Calculated properties

r2SCAN+rVV10 gives the (100) surface of TiS3 (P21/m) (ending in S over S and Ti) a tensile surface stress averaged over directions of 0.1 N/m.

r2SCAN+rVV10 gives the (110) facet of SbS2 (C2/m, monoclinic) (outermost layer Sb, subsurface SbS) a tensile surface stress averaged over directions of 0.2 N/m.

r2SCAN+rVV10 gives the (10-1) facet of Sn3LaS6 (P2_1/m, monoclinic) (outermost layer 2 S, subsurface Sn) a tensile surface stress averaged over directions of 0.7 N/m.

DFT (r2SCAN) predicts that the (001) facet of InAu4 (C2/m, monoclinic) (outermost layer a half layer of In, subsurface Au) has a tensile surface stress averaged over directions of 1.1 N/m.